DFT results

Q: What does DFT (r2SCAN) give for a (111) slab of PrAg8Al4 in I4/mmm?
A: The specific surface energy is 1.1 J/m^2.

Q: What does DFT (r2SCAN) give for a (100) slab of Zn4P6N12Te in I-43m (terminated by half a plane of P, with 2 Zn beneath)?
A: The specific surface energy is 2.1 J/m^2.